DFT results

With r2SCAN with HSE06 band edges, we obtain for selenium-site antimony in GeIrSe (P21, no. 4) (lattice site 2a (0.15 0.75 0.62), growth environment most favourable for its incorporation) a formation energy with the Fermi level at midgap of 0.76 eV. With r2SCAN+D4, we obtain for the (01-15) face of As3Se4 (R-3m, no. 166) (remark: perhaps lowered by a distortion) a surface energy per unit area of 0.1 J m-2. Calculations on Ba8IrIn2 (C2/m) with r²SCAN yield a V/N of 43 Å³ per atom. Calculations on NaLiYCl5 (C2/c) with r2SCAN + spin-orbit coupling yield a SOC-induced valence-band spin splitting of 0.00 meV, a valence-band spin-splitting strength α_v of 0.00 eV Å, a magnitude of the conduction-band spin splitting of 0.00 meV and a conduction-band spin-splitting coefficient α of 0.00 eV Å.